Simulation summary

[r²SCAN+rVV10] 2H-LaBr2 [P63/mmc]: entropy of lattice vibrations at 50 K = 22.5 J/(mol K), entropy of lattice vibrations at 100 K = 57.3 J/(mol K), entropy of lattice vibrations at 200 K = 103.2 J/(mol K), entropy of lattice vibrations at 298 K = 132.0 J/(mol K), entropy of lattice vibrations at 600 K = 183.6 J/(mol K), entropy of lattice vibrations at 1000 K = 221.7 J/(mol K)
[r²SCAN] hexagonal WC: entropy of lattice vibrations at 50 K = 1.0 J/(mol K), entropy of lattice vibrations at 100 K = 6.2 J/(mol K), entropy of lattice vibrations at 200 K = 19.6 J/(mol K), entropy of lattice vibrations at 298 K = 31.8 J/(mol K), entropy of lattice vibrations at 600 K = 60.0 J/(mol K), entropy of lattice vibrations at 1000 K = 84.0 J/(mol K) [observed: standard entropy 7.74 cal/(mol K) (298 K)]